MgNi₇ (Fm-3m, cubic) by DFT (r2SCAN) -> unit cell volume (Z = 4) 353.3 Å³, volume per atom 11.04 Å³
RbN₃ (R-3m, rhombohedral) by MACE-MPA-0 (machine-learned potential) -> volume of the conventional unit cell (hexagonal axes) 277.4 Å³, number of atoms in the cell 12
Te₈S (C2, monoclinic) by DFT (PBE) -> volume of the conventional unit cell 608.6 Å³, number of formula units Z 2
La₂Eu₂C₂Cl₅ (Immm, orthorhombic) by r²SCAN+rVV10 -> unit-cell volume (Z = 2) 533.7 Å³, volume per atom 24.26 Å³
K₄Si₂₃ clathrate by AM05 -> unit cell volume (Z = 2) 1079 Å³
ZnIn₂SiP₄ (I-42m, tetragonal) by B3LYP+SOC -> unit cell volume 370.1 Å³, number of formula units Z 2
Ti₂Ge (I4/mcm, tetragonal) by hybrid DFT (HSE06) -> unit cell volume (Z = 4) 191.6 Å³
BaTi2O5 (C2) by DFT (PBE) -> unit cell volume 636.7 Å³, number of atoms in the cell 48
ScCo2Al (Fm-3m) by DFT (r2SCAN) -> unit cell volume (Z = 4) 210.2 Å³
In₄NPBi₂ (P3m1, trigonal) by DFT (PBEsol) -> unit-cell volume (Z = 1) 207.4 Å³
Ir₄SiGe (P-6m2, hexagonal) by DFT (PBEsol) -> unit cell volume (6 atoms) 83.43 Å³
InAlPSb (P3m1, trigonal) by DFT (PBE) -> cell volume V 111.8 Å³, number of formula units Z 1